Computed values

formula  space group  theory  DOS at EF [per eV per atom]
Zr2Rh6C  #225  r²SCAN  0.72
La2Ni4Ge3Si  P-4m2  r²SCAN  0.63
La4PtN2  #63  r²SCAN  0.69
Ca2Ga5Ge  #63  r²SCAN  0.27
Ag2HgGeO4  #42  r²SCAN  0.036
BaMgRu2Ge2  #99  r²SCAN  0.51
La2MgPt3Ge4  #115  r²SCAN  0.39
TaRuGe  #46  r²SCAN  0.51
Ba3Au4Zn2In2  #164  r²SCAN  0.55
Hf2AlSi3  Amm2  r²SCAN  0.24
Rh2TiGe  I4/mmm  r²SCAN  0.28
La3Pd7Cu2  #166  r²SCAN  0.51